Simulation summary

r2SCAN+U, with HSE06's ε∞ predicts that the iron titanium oxide FeTiO3 (No. 9) has a highest Γ-point phonon frequency including LO–TO splitting of 801 cm-1 and a largest principal refractive index of 2.43.